Calculated properties

Task: estimate the r2SCAN result for Mg<sub>3</sub>MoN<sub>4</sub> (magnesium molybdenum nitride) (space group Pmn2<sub>1</sub>) (at 600 K).
Answer: median free path (heat carriers) 58 nm, median speed (heat carriers) 4.0 km/s and median lifetime (heat carriers) 13 ps

Task: estimate the r2SCAN result for chalcopyrite SnZnP<sub>2</sub> (space group I-42d) (at 600 K).
Answer: median free path (heat carriers) 170 nm, median speed (heat carriers) 2.7 km/s and median lifetime (heat carriers) 61 ps

Task: estimate the r2SCAN result for BiIrSe (bismuth iridium selenide) (space group P2<sub>1</sub>3) (at 600 K).
Answer: median free path (heat carriers) 60 nm, median speed (heat carriers) 2.2 km/s and median lifetime (heat carriers) 26 ps

Q: What does r2SCAN+rVV10 give for WTe<sub>2</sub> (tungsten telluride) (space group R3m) (at 600 K)?
A: The median free path (heat carriers) is 55 nm, the median speed (heat carriers) is 2.1 km/s and the median lifetime (heat carriers) is 22 ps.

Task: estimate the r2SCAN+rVV10 result for TaTe<sub>4</sub> (tantalum telluride) (space group P4/ncc) (at 300 K).
Answer: median free path (heat carriers) 74 nm, median speed (heat carriers) 2.0 km/s and median lifetime (heat carriers) 38 ps

Task: estimate the r2SCAN+rVV10 result for Na<sub>2</sub>ZnBr<sub>4</sub> (sodium zinc bromide) (space group Pnma) (at 300 K).
Answer: median free path (heat carriers) 14 nm, median speed (heat carriers) 1.3 km/s and median lifetime (heat carriers) 10 ps

Q: What does r2SCAN+rVV10 give for CsSr<sub>2</sub>Cl<sub>5</sub> (cesium strontium chloride) (space group Immm) (at 300 K)?
A: The median free path (heat carriers) is 5.3 nm, the median speed (heat carriers) is 1.7 km/s and the median lifetime (heat carriers) is 3.5 ps.

Task: estimate the r2SCAN result for BaBiAsO6 (space group P312) (at 300 K).
Answer: median free path (heat carriers) 24 nm, median speed (heat carriers) 2.3 km/s and median lifetime (heat carriers) 11 ps

Task: estimate the r2SCAN result for Ba<sub>3</sub>Ga<sub>2</sub>N<sub>4</sub> (barium gallium nitride) (space group Pnna) (at 300 K).
Answer: median free path (heat carriers) 7.6 nm, median speed (heat carriers) 2.0 km/s and median lifetime (heat carriers) 4.7 ps

Q: What does r2SCAN+U give for CsVF<sub>4</sub> (cesium vanadium fluoride) (space group P2/c) (at 300 K)?
A: The median free path (heat carriers) is 1.8 nm, the median speed (heat carriers) is 2.0 km/s and the median lifetime (heat carriers) is 0.79 ps.

Task: estimate the r2SCAN result for Ca<sub>3</sub>Al<sub>2</sub>As<sub>4</sub> (calcium aluminum arsenide) (space group C2/c) (at 300 K).
Answer: median free path (heat carriers) 21 nm, median speed (heat carriers) 2.7 km/s and median lifetime (heat carriers) 7.0 ps

Q: What does r2SCAN give for AgCuSc<sub>2</sub>O<sub>4</sub> (silver copper scandium oxide) (space group P-6m2) (at 600 K)?
A: The median free path (heat carriers) is 18 nm, the median speed (heat carriers) is 3.9 km/s and the median lifetime (heat carriers) is 4.3 ps.

Task: estimate the r2SCAN+rVV10 result for In<sub>2</sub>SbAs (space group P-4m2) (at 600 K).
Answer: median free path (heat carriers) 84 nm, median speed (heat carriers) 2.0 km/s and median lifetime (heat carriers) 44 ps

Q: What does r2SCAN give for defect chalcopyrite Ga<sub>2</sub>HgS<sub>4</sub> (space group I-4) (at 600 K)?
A: The median free path (heat carriers) is 35 nm, the median speed (heat carriers) is 1.9 km/s and the median lifetime (heat carriers) is 20 ps.

Task: estimate the r2SCAN result for sodalite-type Al<sub>6</sub>Cd<sub>4</sub>O<sub>12</sub>Te (at 600 K).
Answer: median free path (heat carriers) 65 nm, median speed (heat carriers) 2.3 km/s and median lifetime (heat carriers) 20 ps

Task: estimate the r2SCAN result for WLa<sub>3</sub>O<sub>6</sub>Cl<sub>3</sub> (space group P6<sub>3</sub>/m) (at 600 K).
Answer: median free path (heat carriers) 11 nm, median speed (heat carriers) 2.6 km/s and median lifetime (heat carriers) 4.5 ps

Task: estimate the r2SCAN+U result for BaCoV<sub>2</sub>O<sub>8</sub> (barium cobalt vanadium oxide) (space group P-3) (at 600 K).
Answer: median free path (heat carriers) 3.2 nm, median speed (heat carriers) 2.4 km/s and median lifetime (heat carriers) 1.8 ps

Task: estimate the r2SCAN result for BaCaSi (barium calcium silicide) (space group Pnma) (at 600 K).
Answer: median free path (heat carriers) 20 nm, median speed (heat carriers) 1.9 km/s and median lifetime (heat carriers) 9.3 ps

Q: What does r2SCAN+rVV10 give for GeO (space group Pca21) (at 600 K)?
A: The median free path (heat carriers) is 39 nm, the median speed (heat carriers) is 2.3 km/s and the median lifetime (heat carriers) is 15 ps.

Task: estimate the r2SCAN result for Y<sub>2</sub>ZnS<sub>4</sub> (yttrium zinc sulfide) (space group Fd-3m) (at 300 K).
Answer: median free path (heat carriers) 140 nm, median speed (heat carriers) 2.7 km/s and median lifetime (heat carriers) 47 ps

Q: What does r2SCAN+rVV10 give for CsAuSe3 (space group C2/c) (at 300 K)?
A: The median free path (heat carriers) is 6.1 nm, the median speed (heat carriers) is 1.2 km/s and the median lifetime (heat carriers) is 4.5 ps.

Q: What does r2SCAN+rVV10 give for α-V2O5 (space group Pmmn) (at 300 K)?
A: The median free path (heat carriers) is 15 nm, the median speed (heat carriers) is 3.3 km/s and the median lifetime (heat carriers) is 4.7 ps.

Task: estimate the r2SCAN result for Al<sub>2</sub>SiSe (space group I-42d) (at 600 K).
Answer: median free path (heat carriers) 51 nm, median speed (heat carriers) 2.9 km/s and median lifetime (heat carriers) 15 ps

Q: What does r2SCAN give for monoclinic H1 O5 S1 Sm1 (space group P2$_1$/c) (T = 300 K)?
A: The median free path (heat carriers) is 17 nm, the median speed (heat carriers) is 2.9 km/s and the median lifetime (heat carriers) is 5.1 ps.